Calculated properties

[HSE06] intermetallic MnFe8Pd3 in Pmmm, No. 47 (remark: another spin order may be lower): total magnetization = 30.50 μB per formula unit
[r²SCAN] intermetallic Ti2VW in F-43m, No. 216: total magnetization = 2.37 μB per formula unit
[HSE06] intermetallic LaEuPd6Au4 in Immm, No. 71 (remark: another spin order may be lower): total magnetization = 6.99 μB per formula unit
[r²SCAN] RbLi2AlF6 in R-3c: total magnetization = 0.00 μB per formula unit
[r2SCAN+rVV10] Bi3InO7 (bismuth indium oxide) in C2221, No. 20: total magnetization = 0.00 μB per formula unit
[r²SCAN] Pb2HfReO6 in C2/m: total magnetization = 0.00 μB per formula unit
[r²SCAN] SrAl3B (strontium aluminum boride) in Pmmm, No. 47: total magnetization = 0.00 μB per formula unit
[r²SCAN] KCu4Sb2 (potassium copper antimonide) in R-3m, No. 166: total magnetization = 0.00 μB per formula unit
[GGA-PBEsol] intermetallic Co4Pd3Ni in Immm, No. 71 (remark: another spin order may be lower): total magnetization = 8.89 μB per formula unit
[r²SCAN] Ti5Ga2N (titanium gallium nitride) in I4/mmm, No. 139: total magnetization = 0.00 μB per formula unit
[GGA-PBE] ZrCrGe2 (zirconium chromium germanide) in Immm, No. 71: total magnetization = 0.2 μB per formula unit
[BEEF-vdW] ScU3Cu8Si8 in I4mm (remark: another spin order may be lower): total magnetization = 6.75 μB per formula unit
[r²SCAN] Ti3Ag2Ge3 (titanium silver germanide) in P21/c, No. 14: total magnetization = 0.00 μB per formula unit
[r²SCAN] corundum-type In2O3: total magnetization = 0.00 μB per formula unit
[r²SCAN] Ge1 Se2 Si1 Zr2 in P21/m, No. 11: total magnetization = 0.00 μB per formula unit
[r2SCAN+U] La3Cu28ScO48 in R3: total magnetization = 0.00 μB per formula unit